Calculated properties

* Ba3CmSe7 [Imm2]: r2SCAN+rVV10 resistivity–mean free path product along the worst axis 108 ×10⁻¹⁶ Ω m², degree of transport spin polarisation 100 %